Computed values

Within r2SCAN with hybrid band edges, an a-P₀.₉Pr₀.₁O₂.₄/GaN gate stack (remark: a learned potential made the glass; 4f levels left out) is found to have a hole barrier of 1.154 eV.

Within r2SCAN+rVV10, Cu₂InTe₂S (space group Cc) is found to have a volume of 25 Å³/atom.

the tetragonal Hf₅Te₄(110)/cubic BP(110) interface was studied in r2SCAN+rVV10, where its shortest distance across equals 2.35 Å and its interface dipole equals -1.93 eV.

CaMg₄Rh (space group Pmma) was studied in DFT (r2SCAN), where its interband ε2 (3 eV) equals 6.9 and its interband ε2 (5 eV) equals 3.1.

Ag₆SeS₂ (space group C2/m) was studied in hybrid DFT (HSE06), where its computed least direct gap equals 1.02 eV and its computed band gap with spin-orbit coupling equals 0.71 eV.

K₂Dy₄Cu₄S₉ (space group C2/m) was studied in DFT (r2SCAN), where its mean Bader basin volume (K) equals 20.0 Å³, its mean Bader basin volume (Dy) equals 15.3 Å³, its mean Bader basin volume (Cu) equals 13.6 Å³ and its mean Bader basin volume (S) equals 27.3 Å³.

AcOsAl₄Si₂ (space group P4/mmm) was studied in DFT (r2SCAN), where its volume equals 19 Å³/atom.

TlAlVF₆ (space group Imma) was studied in hybrid DFT (HSE06), where its sizes of the largest moments within atomic spheres (V) equals 2.27 μB.

Li₂ZnGeS₄ (space group Pc) was studied in DFT (r2SCAN), where its energy above hull equals 0.0 meV/atom, its cohesive energy equals 3.58 eV/atom and its density equals 2.90 g/cm³. As measured, Li2ZnGeS4 (α, orthorhombic) has a density of 2.922 g/cm³ (X-ray density).

Cs2PbCl2At2 (space group I4/mmm) was studied in DFT (LDA) (remark: doubtful: it includes the strain energy of another functional's geometry), where its formation energy equals -1.5 eV/atom.

Within r2SCAN + spin-orbit coupling, electrons in Mg2CdTe3 (space group Cc) is found to have a highest power factor over relaxation time (300 K) of 1.7 ×10¹⁰ W/(m K² s), a highest power factor over relaxation time (600 K) of 4.9 ×10¹⁰ W/(m K² s) and a highest power factor over relaxation time (900 K) of 17 ×10¹⁰ W/(m K² s).

SnHg₃S₄ (space group P4̄3m) was studied in hybrid DFT (HSE06), where its density equals 6.334 g/cm³, its mean distance to the nearest neighbour equals 2.605 Å, its lattice constant a equals 6.060 Å and its mean distance from the Sn site to its 4 nearest neighbours equals 2.754 Å.

the rhombohedral Al₂O₃(0001)/pyrite-type RuTe₂(111) interface was studied in r2SCAN+rVV10, where its work of separation equals 0.66 J/m², its shortest distance across equals 2.72 Å and its interface dipole equals 0.52 eV.

Within PBE0-1/3, MgSeO (space group P2₁3) is found to have a computed band gap of 3.9 eV.

Within DFT (r2SCAN), Ca₂YZrAs₄ (space group P2/m) is found to have an interband ε2 (3 eV) of 4.6 and an interband ε2 (5 eV) of 9.6.

Zr3FeB4 (space group Pmmm) was studied in DFT (r2SCAN), where its volume equals 12 Å³/atom.

Within DFT (r2SCAN), Sc₄In₃Sn (space group Pmm2) is found to have an electrons per atom (filled shells, Sn 5s) of 1.4, a band centre from the Fermi level (filled shells, Sn 5s) of -7.64 eV, an electrons per atom (filled shells, Sn 5p) of 3.2 and a band centre from the Fermi level (filled shells, Sn 5p) of -2.52 eV.

Within WC, MgMoN₂ (space group P6₃mc) (remark: doubtful: the gap is so narrow that the bands may be inverted) is found to have an electron effective mass of 0.54 m_e.

Ta2Ru3Rh3 (space group Pmmm) was studied in DFT (r2SCAN), where its mean interband ε2 from 800 to 2500 nm equals 41.

Within r2SCAN+U, RbFeTi₃O₈ (space group Cm) is found to have a shear modulus of 53 GPa and a Young's modulus of 142 GPa.

Al5O7(OH) (space group P63mc) was studied in hybrid DFT (HSE06), where its computed band gap equals 7.0 eV.

Within hybrid DFT (HSE06), CaPb₂Te₃ (space group P3̄m1) (lattice parameters set to SrPb₂Te₃ values) is found to have a computed band gap of 1.7 eV.

Within RS-DDH, AlPSiSe (space group P3m1) (lattice parameters set to AlAsSiSe values) is found to have a computed smallest direct gap of 1.945 eV.

Within DD-RSH-CAM, a S antisite on the Cd site in hawleyite (CdS) (remark: further charges may be stable) is found to have a zero phonon line (electron capture at charge +1) of 1.51 eV, a relaxation energy (electron capture at charge +1) of 0.59 eV, a mean phonon energy (electron capture at charge +1) of 24 meV, a classical barrier to nonradiative capture (electron capture at charge +1) of 0.36 eV, an emission peak if radiative (electron capture at charge +1) of 0.92 eV and an emission width at 300 K (electron capture at charge +1) of 0.43 eV.

Within hybrid DFT (HSE06), Mg2HgZnSe4 (space group I-42m) is found to have an electronic permittivity of 5.66, a refractive index of 2.38, a birefringence of 0.072, a reflectance below the gap of 0.166 and an electronic polarisability of 29.9 Å³ per formula unit.

Within HSE06+D3(BJ), Pt₃S₄TeSe (space group Cm) (remark: doubtful: it relaxed to a cell whose proportions differ from the given one's by over 8%) is found to have a computed band gap of 0.0 eV.

CuInSnS₄ thiospinel (space group Imma) was studied in derived from AMSET without the carriers' screening of phonons (r2SCAN's bands fitted to HSE06's, with spin-orbit coupling), and from the phonons' Boltzmann equation (r2SCAN), where its peak figure of merit with holes at 600 K for the lattice scaled from 300 K equals 0.605.

Within DFT (r2SCAN), HfMnFe (space group Imma) is found to have a magnetisation of 0.89 T and a spin polarisation at Fermi level of 33 %.

Within DFT (r2SCAN), BiScV₂O₈ (space group P3̄m1) is found to have a gap slope with pressure of 5.6 meV/GPa, a computed gap slope with log volume of -0.60 eV, a computed least direct gap slope with log volume of 0.17 eV and a hydrostatic bulk modulus of 106 GPa.

Within DFT (r2SCAN), TaVMn₂Sb₂ (space group P4̄m2) is found to have a density of 8.72 g/cm³, an energy above competing phases of 126 meV/atom, a cohesive energy of 4.13 eV/atom and a states at Fermi level of 0.35 per eV per atom.

(NH₄)₂PdBr₆ (space group Fm3̄m) was studied in r2SCAN+rVV10 shifted to the HSE06 gap, where its refractive index at long wavelengths equals 2.39, its electronic permittivity equals 5.73, its refractive index at 589 nm equals 3.19, its onset of direct absorption at 1 per μm equals 1.82 eV, its computed onset above band gap equals 0.64 eV and its onset of direct absorption at 10 per μm equals 2.05 eV.

Within r2SCAN+rVV10, silicon-arsenic-antimony-selenium glass (25 at.% Si, 7 at.% As, 10 at.% Sb and 58 at.% Se) (remark: a learned potential made the glass) is found to have a density of 3.804 g/cm³, a Young's modulus of 14.593 GPa, a mean coordination of 2.673, a mean bond length of 2.379 Å and a formation energy of -0.293 eV/atom.